NiSi2 (Fm-3m) was studied in vdW-DF-cx, where its unit-cell volume equals 160.7 Å³ and its number of atoms in the cell equals 12.
Within PET-OMat-S (machine-learned potential), ZrAuIn (P63mc) is found to have a cell volume of 127.3 Å³, a number of formula units Z of 2 and a volume per atom of 21.22 Å³.